Simulation summary

According to scattering in proportion to the density of states in r2SCAN with spin-orbit coupling, Na3VS4 (sodium tetrathiovanadate) (space group I-43m) (temperature: 600, doping: 21) has a thermopower at 600 K for electron doping of 10²¹ cm⁻³ in the DOS scattering model of -56 μV/K and a thermopower at 600 K for hole doping of 10²¹ cm⁻³ in the DOS scattering model of 67 μV/K.